Within r²SCAN, AgAlZn (Imm2) is found to have an elastic shear modulus of 35.9 GPa, an E of 95.6 GPa, a lateral contraction ratio ν of 0.33, a density of 7.03 g cm⁻³, a bulk modulus of 91.4 GPa and an elastic anisotropy (universal index) of 3.9.
Within r²SCAN, Ca2Ga5Zn3 (P-4m2) is found to have an elastic shear modulus of 30.1 GPa, an E of 78.2 GPa, a lateral contraction ratio ν of 0.30, a density of 5.46 g cm⁻³, a bulk modulus of 63.6 GPa and an elastic anisotropy (universal index) of 0.07.
Within r²SCAN, rocksalt AsSc (Fm-3m) is found to have an elastic shear modulus of 61.3 GPa, an E of 151 GPa, a lateral contraction ratio ν of 0.23, a density of 4.85 g cm⁻³, a bulk modulus of 92.2 GPa and an elastic anisotropy (universal index) of 0.36.
Within r2SCAN+rVV10, ordered La2PTe0.5S0.5 (P2/m) is found to have an elastic shear modulus of 41.5 GPa, an E of 105 GPa, a lateral contraction ratio ν of 0.26, a density of 5.65 g cm⁻³, a bulk modulus of 74.3 GPa and an elastic anisotropy (universal index) of 1.5.